We ran r2SCAN+rVV10 on Cs₄InI₅ (space group R3̄m) and found that its modulus of elasticity in shear is 8 GPa and its modulus of elasticity is 21 GPa.
When Bi6PoTe2 (space group P-3m1) is calculated with r2SCAN+D4, the modulus of elasticity in shear is 24 GPa and the modulus of elasticity is 58 GPa.